Calculated properties

LiTaMoO6 (P2_1/c) (gap: G0W0, wavelength: 285, thickness: 500) was studied in an independent-particle absorption spectrum (r2SCAN, shifted to G0W0's gap), where its calculated absorption onset relative to the band gap equals 0.08 eV, its 285 nm refractive index equals 3.31 and its birefringence Δn at 285 nm equals 0.182.
Within r2SCAN+D4, SbSBr (P2_1/m) (gap: own, wavelength: 589, thickness: 500) is found to have a calculated absorption onset relative to the band gap of 0.51 eV, a calculated Kane energy EP of the lowest direct interband transition of 0.00 eV, a variation of the optical absorption onset with polarisation of 0.14 eV, an absorption coefficient at 589 nm of 0.33 per μm, a theoretical maximum solar cell efficiency for a film 500 nm thick of 14.9 % and a 589 nm refractive index of 3.24.